formula, space group, theory, electron density of states mass [m_e], effective density of conduction states at 300 K [per cm³], distance to the next conduction band of its spin [eV], hole mass [m_e], hole density of states mass [m_e], effective density of valence states at 300 K [per cm³]
TlHg2UCl6, Fm-3m, r²SCAN+U, 18, 2e+21, 0.00, 5.7, 15, 1.4e+21